HSE06 predicts that orthorhombic AuGe4 [Ccce] has a conventional cell volume (20 atoms) of 378.7 Å³ and a volume per atom of 18.93 Å³. LDA predicts that trigonal RbScGeCl6 [P312] has a unit cell volume of 256.7 Å³, a number of formula units Z of 1 and a volume per atom of 28.52 Å³. PET-OMat-S (machine-learned potential) gives orthorhombic Cu6ZnBi [Pmm2] (remark: doubtful: it relaxed to a cell whose proportions differ from the given one's by over 8%) a unit-cell volume (Z = 1) of 114.9 Å³ and a volume per atom of 14.36 Å³. r2SCAN predicts that Cu2WO6 [Pc] has a volume of the conventional unit cell of 878.4 Å³ and a number of atoms in the cell of 72. r2SCAN gives CdGeBi2 [I-42d] a volume of the unit cell (Z = 4) of 557.4 Å³. PBE predicts that cubic LaIn3 [Pm-3m] has a volume of the unit cell of 110.3 Å³, a number of formula units Z of 1 and a volume per atom of 27.57 Å³. PBEsol predicts that orthorhombic NaTe [Pbam] has a volume of the conventional unit cell (8 atoms) of 221.4 Å³ and a volume per atom of 27.68 Å³. PBE gives CsCl-type TiN a unit cell volume (Z = 1) of 18.32 Å³. r2SCAN+rVV10 predicts that tetragonal Ti4Mn [I4/m] has a conventional cell volume of 154.6 Å³ and a number of atoms in the cell of 10. r2SCAN predicts that orthorhombic FeNp2N3 [Immm] has a cell volume V of 155.4 Å³ and a number of atoms in the cell of 12. r2SCAN+rVV10 predicts that 1T-SnS2 has a unit cell volume of 68.97 Å³, a number of atoms in the cell of 3 and a volume per atom of 22.99 Å³. rev-vdW-DF2 predicts that Ge2Sc2Te5 [R3m] has a cell volume (hexagonal axes, 27 atoms) of 777.9 Å³.